First-principles data

zinc-blende indium phosphide, indium-vacancy-assisted migration of indium-site iron, charge state -3, unpaired electrons: 5 | r²SCAN | 3D migration barrier 1.52 eV | highest TS energy among impurity hops 1.48 eV
zinc-blende ZnS, diffusion of interstitial nitrogen, charge state -1 | HSE06 (remark: this method missed its lab check) | 3D migration barrier 1.66 eV
rutile germanium dioxide, diffusion of interstitial potassium, charge state +1 | r²SCAN | migration barrier Em in the [0 0 1] direction 0.24 eV | activation barrier for 3D migration (upper bound) 2.26 eV
ordered ferroelectric HZO, diffusion of interstitial sulfur, charge state +2 | r²SCAN | migration barrier Em in the [1 0 0] direction 1.39 eV | upper bound to the energy barrier for 2D migration in the (0 1 0) plane 1.59 eV | activation barrier for 3D migration (upper bound) 1.71 eV